First-principles data

formula; space group; theory; computed minimum direct energy gap [eV]
monoclinic HfV2O5; P2_1/c, #14; r2SCAN+U; 0.92